Calculated properties

* MgIn$_2$S$_4$ (space group Fd$\bar{3}$m, cubic): DFT (r2SCAN) net magnetic moment 0.00 μB per formula unit
* Li$_2$CoSi$_2$O$_6$ (space group Fdd2, orthorhombic): r2SCAN+U net magnetic moment 0.00 μB per formula unit
* La2NiHfO6 (space group P4/mmm): DFT (PBEsol) (remark: another spin order may be lower) net magnetic moment 0.52 μB per formula unit
* CdZnTe$_2$ (space group Pna2$_1$, orthorhombic): HSE06+D3 net magnetic moment 0.00 μB per formula unit
* ScHBr2 (space group P63/mmc): r2SCAN+rVV10 net magnetic moment 0.00 μB per formula unit
* ScTaO4 (space group P21/c): DFT (r2SCAN) net magnetic moment 0.00 μB per formula unit
* LaScHfO$_5$ (space group C2/m, monoclinic): DFT (r2SCAN) net magnetic moment 0.00 μB per formula unit
* EuICl (space group Pnma): r2SCAN+rVV10 net magnetic moment 7.00 μB per formula unit
* Na$_3$Ti$_2$VO$_6$ (space group P$\bar{1}$, triclinic): r2SCAN+U net magnetic moment 0.00 μB per formula unit
* Mn$_3$Sn$_2$ (space group Pnma, orthorhombic): BLYP net magnetic moment 6.66 μB per formula unit
* Gd$_3$RbTl$_2$S$_6$ (space group C2/m, monoclinic): DFT (r2SCAN) (remark: another spin order may be lower) net magnetic moment 21.0 μB per formula unit
* LiScGe2O6 (space group C2/c): DFT (r2SCAN) net magnetic moment 0.00 μB per formula unit